Simulation summary

Formula & Symmetry & Theory & ΔH$_{f}$ [eV atom⁻¹] \\
\hline
Yb3YMg3Al & R-3m & r2SCAN meta-GGA & -0.18 \\